Simulation summary

Ta2Pd9Al [P4/mmm] by r²SCAN → interband ε2 (0.5 eV) 23, interband ε2 (0.75 eV) 19, interband ε2 (1 eV) 25, interband ε2 (1.25 eV) 27, interband ε2 (1.5 eV) 33, interband ε2 (2 eV) 39